Calculated properties

r2SCAN+rVV10 run on indium oxyfluoride [Pmmn] finished: mean Bader basin volume (In) = 11.6 Å³, mean Bader basin volume (O) = 13.0 Å³, mean Bader basin volume (F) = 13.6 Å³
r2SCAN+rVV10 run on C26H24N6O8 [P-1] finished: mean Bader basin volume (C) = 9.0 Å³, mean Bader basin volume (H) = 5.0 Å³, mean Bader basin volume (O) = 16.4 Å³, mean Bader basin volume (N) = 11.1 Å³
r2SCAN+U run on NaCu4F8 [C2/m] finished: mean Bader basin volume (Na) = 8.9 Å³, mean Bader basin volume (Cu) = 10.2 Å³, mean Bader basin volume (F) = 15.0 Å³
r2SCAN meta-GGA run on Sr5Ca3 [P4/mmm] finished: mean Bader basin volume (Sr) = 41.9 Å³, mean Bader basin volume (Ca) = 67.3 Å³
r2SCAN meta-GGA run on CaGd2Cu2Al7 [R-3m] finished: mean Bader basin volume (Ca) = 14.0 Å³, mean Bader basin volume (Gd) = 19.4 Å³, mean Bader basin volume (Cu) = 22.8 Å³, mean Bader basin volume (Al) = 18.0 Å³
r2SCAN meta-GGA run on Zr5Ni2Ir [I4/mcm] finished: mean Bader basin volume (Zr) = 16.0 Å³, mean Bader basin volume (Ni) = 19.3 Å³, mean Bader basin volume (Ir) = 30.5 Å³
r2SCAN meta-GGA run on Sc3CoB7 [Cmcm] finished: mean Bader basin volume (Sc) = 9.7 Å³, mean Bader basin volume (Co) = 9.7 Å³, mean Bader basin volume (B) = 9.7 Å³
r2SCAN+U run on Rb2UBr5F [Cm] finished: mean Bader basin volume (Rb) = 31.2 Å³, mean Bader basin volume (U) = 19.6 Å³, mean Bader basin volume (Br) = 42.6 Å³, mean Bader basin volume (F) = 19.3 Å³
r2SCAN+rVV10 run on Ca3Sb2F [Pnma] finished: mean Bader basin volume (Ca) = 14.6 Å³, mean Bader basin volume (Sb) = 50.3 Å³, mean Bader basin volume (F) = 14.7 Å³
r2SCAN meta-GGA run on Sc4Ru2PdZn [R-3m] finished: mean Bader basin volume (Sc) = 10.6 Å³, mean Bader basin volume (Ru) = 25.9 Å³, mean Bader basin volume (Pd) = 23.0 Å³, mean Bader basin volume (Zn) = 19.0 Å³
r2SCAN meta-GGA run on Mn2Cu3Ge [P63/mmc] finished: mean Bader basin volume (Mn) = 12.7 Å³, mean Bader basin volume (Cu) = 12.9 Å³, mean Bader basin volume (Ge) = 16.2 Å³
r2SCAN+rVV10 run on Ba4CaCl10 [R-3m] finished: mean Bader basin volume (Ba) = 26.2 Å³, mean Bader basin volume (Ca) = 14.2 Å³, mean Bader basin volume (Cl) = 32.5 Å³